Simulation summary

Task: estimate the r2SCAN result for RhCu2Sr3O9 (P-3m1).
Answer: average QTAIM atomic volume of Sr 15.4 Å³, average QTAIM atomic volume of Cu 7.2 Å³, average QTAIM atomic volume of Rh 9.3 Å³ and average QTAIM atomic volume of O 11.7 Å³

Task: estimate the r2SCAN result for Ga4MgLa5 (P4/mmm).
Answer: average QTAIM atomic volume of La 26.1 Å³, average QTAIM atomic volume of Mg 29.0 Å³ and average QTAIM atomic volume of Ga 29.6 Å³

Task: estimate the r2SCAN result for Cm4TiO4Se4 (C2/m).
Answer: average Bader volume of Cm 18.4 Å³, average QTAIM atomic volume of Ti 8.7 Å³, average QTAIM atomic volume of O 11.9 Å³ and average QTAIM atomic volume of Se 33.7 Å³

Task: estimate the r2SCAN result for SnTbGe (Cmcm).
Answer: average QTAIM atomic volume of Tb 18.2 Å³, average QTAIM atomic volume of Sn 28.0 Å³ and average QTAIM atomic volume of Ge 25.4 Å³

Task: estimate the r2SCAN result for Ca3Ag4Sn2 (C2/m).
Answer: average QTAIM atomic volume of Ca 14.8 Å³, average QTAIM atomic volume of Ag 27.7 Å³ and average QTAIM atomic volume of Sn 32.0 Å³

Q: What does r²SCAN+U give for MnScF7 (P21)?
A: The average QTAIM atomic volume of Mn is 6.2 Å³, the average QTAIM atomic volume of Sc is 8.2 Å³ and the average QTAIM atomic volume of F is 13.1 Å³.

Q: What does r2SCAN give for La3O4Te (P4/mmm)?
A: The average QTAIM atomic volume of La is 20.4 Å³, the average QTAIM atomic volume of O is 14.7 Å³ and the average QTAIM atomic volume of Te is 49.2 Å³.

Q: What does r2SCAN give for Au4Mg4Ba3 (I-43m)?
A: The average QTAIM atomic volume of Ba is 30.9 Å³, the average QTAIM atomic volume of Mg is 8.1 Å³ and the average QTAIM atomic volume of Au is 46.5 Å³.

Q: What does r2SCAN give for Hg2CdO2(SO4) (P-1)?
A: The average QTAIM atomic volume of Hg is 22.1 Å³, the average QTAIM atomic volume of Cd is 14.3 Å³, the average QTAIM atomic volume of S is 3.6 Å³ and the average QTAIM atomic volume of O is 14.3 Å³.

Q: What does r2SCAN give for Zn2Ag3 (Fdd2)?
A: The average QTAIM atomic volume of Ag is 17.6 Å³ and the average QTAIM atomic volume of Zn is 13.6 Å³.

Q: What does r²SCAN+rVV10 give for C13H12S2 (P21212)?
A: The average QTAIM atomic volume of C is 10.8 Å³, the average QTAIM atomic volume of H is 6.3 Å³ and the average QTAIM atomic volume of S is 24.9 Å³.

Task: estimate the r2SCAN result for Ti4RhIr (C2/m).
Answer: average QTAIM atomic volume of Rh 20.7 Å³ and average QTAIM atomic volume of Ir 22.8 Å³

Task: estimate the r2SCAN result for Nb4WMo3 (P4/mmm).
Answer: average QTAIM atomic volume of Nb 14.9 Å³, average QTAIM atomic volume of W 19.5 Å³ and average QTAIM atomic volume of Mo 18.2 Å³

Q: What does r2SCAN give for SrPd4Si4 (I4/m)?
A: The average QTAIM atomic volume of Sr is 20.1 Å³, the average QTAIM atomic volume of Pd is 21.7 Å³ and the average QTAIM atomic volume of Si is 13.4 Å³.

Q: What does r2SCAN give for Bi2IrSc5 (Pnma)?
A: The average QTAIM atomic volume of Sc is 13.4 Å³, the average QTAIM atomic volume of Ir is 39.0 Å³ and the average QTAIM atomic volume of Bi is 40.6 Å³.

Q: What does r2SCAN give for Sn4AuPd3La2 (P-4m2)?
A: The average QTAIM atomic volume of La is 23.7 Å³, the average QTAIM atomic volume of Pd is 22.7 Å³, the average QTAIM atomic volume of Au is 24.8 Å³ and the average QTAIM atomic volume of Sn is 22.5 Å³.

Task: estimate the r2SCAN result for YCuS2 (P212121).
Answer: average QTAIM atomic volume of Y 14.2 Å³, average QTAIM atomic volume of Cu 14.3 Å³ and average QTAIM atomic volume of S 25.8 Å³

Task: estimate the r²SCAN+rVV10 result for Hg3AsSe4Br (P63mc).
Answer: average QTAIM atomic volume of Hg 25.0 Å³, average QTAIM atomic volume of As 24.8 Å³, average QTAIM atomic volume of Se 28.1 Å³ and average QTAIM atomic volume of Br 34.4 Å³

Task: estimate the r2SCAN result for CuLaAs2 (I4/mmm).
Answer: average QTAIM atomic volume of La 21.3 Å³, average QTAIM atomic volume of Cu 13.2 Å³ and average QTAIM atomic volume of As 24.4 Å³

Task: estimate the r2SCAN result for AgPt2Pd (R-3m).
Answer: average QTAIM atomic volume of Pd 14.3 Å³, average QTAIM atomic volume of Pt 16.7 Å³ and average QTAIM atomic volume of Ag 14.6 Å³

Q: What does r²SCAN+rVV10 give for U2BaTe5 (I4/mcm)?
A: The average QTAIM atomic volume of Ba is 27.7 Å³, the average QTAIM atomic volume of U is 21.9 Å³ and the average QTAIM atomic volume of Te is 37.8 Å³.

Task: estimate the r2SCAN result for Mo2RuS4 (P-1).
Answer: average QTAIM atomic volume of Ru 13.5 Å³, average QTAIM atomic volume of Mo 12.6 Å³ and average QTAIM atomic volume of S 24.5 Å³

Q: What does r2SCAN give for La3Pd2Sn3 (Cmcm)?
A: The average QTAIM atomic volume of La is 24.2 Å³, the average QTAIM atomic volume of Pd is 25.3 Å³ and the average QTAIM atomic volume of Sn is 29.9 Å³.

Task: estimate the r2SCAN result for Hf2MoB2 (P4/mbm).
Answer: average QTAIM atomic volume of Hf 12.4 Å³, average QTAIM atomic volume of Mo 17.5 Å³ and average QTAIM atomic volume of B 12.1 Å³

Task: estimate the r2SCAN result for ordered Mg0.5Zn0.5SiO3 (C2/c).
Answer: average QTAIM atomic volume of Mg 4.7 Å³, average QTAIM atomic volume of Zn 10.5 Å³, average QTAIM atomic volume of Si 2.8 Å³ and average QTAIM atomic volume of O 14.7 Å³

Task: estimate the r²SCAN+rVV10 result for PuSe2I2 (P-1).
Answer: average QTAIM atomic volume of Pu 20.1 Å³, average QTAIM atomic volume of Se 31.6 Å³ and average QTAIM atomic volume of I 45.5 Å³

Q: What does r2SCAN give for Hf6Si2P (P-62m)?
A: The average QTAIM atomic volume of Hf is 16.4 Å³, the average QTAIM atomic volume of Si is 23.4 Å³ and the average QTAIM atomic volume of P is 20.7 Å³.

Q: What does r2SCAN give for Na2Mg5P4O16 (P-1)?
A: The average QTAIM atomic volume of Na is 8.2 Å³, the average QTAIM atomic volume of Mg is 4.8 Å³, the average QTAIM atomic volume of P is 2.7 Å³ and the average QTAIM atomic volume of O is 15.7 Å³.

Task: estimate the r²SCAN+rVV10 result for Ba4AgTlI2 (P2/m).
Answer: average QTAIM atomic volume of Ba 32.8 Å³, average QTAIM atomic volume of Ag 48.7 Å³, average QTAIM atomic volume of Tl 59.7 Å³ and average QTAIM atomic volume of I 54.7 Å³

Task: estimate the r²SCAN+rVV10 result for InYCl4 (C2/c).
Answer: average QTAIM atomic volume of Y 13.9 Å³, average QTAIM atomic volume of In 33.6 Å³ and average QTAIM atomic volume of Cl 31.6 Å³

Task: estimate the r²SCAN+rVV10 result for GaKPo2 (I4/mcm).
Answer: average QTAIM atomic volume of K 21.6 Å³, average QTAIM atomic volume of Ga 19.5 Å³ and average QTAIM atomic volume of Po 46.9 Å³

Task: estimate the r2SCAN result for YHS (P-6m2).
Answer: average QTAIM atomic volume of Y 13.5 Å³, average QTAIM atomic volume of H 7.3 Å³ and average QTAIM atomic volume of S 24.7 Å³